Computed values

* LiTaNF3 [P1, triclinic]: r2SCAN+D4 magnetic moment 0.00 μB/formula unit
* ZnGa2ZrN4 [Pc, monoclinic]: r²SCAN magnetic moment 0.00 μB/formula unit